Y2TiIr2 in No. 15
functional: r²SCAN
plasma frequency: 2.33 eV
root-mean-square Fermi velocity: 2.22 ×10⁵ m/s
product of electrical resistivity ρ and carrier mean free path λ: 21.6 ×10⁻¹⁶ Ω m²
min. plasma freq.: 2.08 eV
maximum plasma energy ħω_p: 2.73 eV
figure of merit ρλ along the optimal transport axis: 16.1 ×10⁻¹⁶ Ω m²